Computed values

According to PBE, Sn5Pd10Zr3Tm2 in R-3m has a shear modulus of 18.9 GPa and a Young's modulus of 54 GPa. According to r2SCAN, NbBaKO4 in Cmc21 has an electronic permittivity by r2SCAN of 4.07.